Simulation summary

Task: estimate the r²SCAN+rVV10 result for Rb3Tl2US6 (space group C2/m).
Answer: average Bader volume of Rb 27.9 Å3, average Bader volume of Tl 27.3 Å3, average Bader volume of U 17.9 Å3 and average Bader volume of S 31.4 Å3

Task: estimate the DFT-r2SCAN result for monoclinic LaY2NpO8 (space group P2/m).
Answer: V/N 13.2 Å^3/atom

Q: What does HSEsol give for BaBeS2 (space group I-42d)?
A: The theoretical smallest direct band-gap energy E_g,dir is 2.85 eV, the ρ is 4.13 g/cm^3 and the E_compound − E_competing phases is 125 meV per atom.

Task: estimate the DFT-r2SCAN result for monoclinic FeCuSb4 (space group P2/m).
Answer: incompressibility 67 GPa